Calculated properties

With DFT-PBE, we obtain for CoCl2 (Pbcn) a unit cell volume (Z = 4) of 235.3 Å³ and a volume per atom of 19.61 Å³.
Calculations on SbPO4 (P2_1/m) with vdW-DF-cx yield a unit cell volume of 161.5 Å³ and a number of atoms in the cell of 12.
Calculations on Ga3AsSb2 (Imm2) with DFT-PBE yield a cell volume of 334.4 Å³ and a number of formula units Z of 2.
With DFT-PBEsol, we obtain for NaLiSe2 (P-6m2) a unit-cell volume of 87.65 Å³ and a number of formula units Z of 1.
With DFT (LDA), we obtain for RuSiO4 (I4_1md) a volume of the conventional unit cell (Z = 4) of 213.1 Å³.
Calculations on BaPbZr2O6 (P4/mmm) with MACE-MPA-0 (machine-learned potential) yield a cell volume V of 151.7 Å³ and a number of formula units Z of 1.
Calculations on SrVNiAs2 (I-4m2) with DFT (r2SCAN) yield a volume of the conventional unit cell (Z = 2) of 197.6 Å³ and a volume per atom of 19.76 Å³.
With MACE-MPA-0 (machine-learned potential), we obtain for LiNbO3-type LiTaO3 a cell volume V (hexagonal axes, Z = 6) of 326.0 Å³.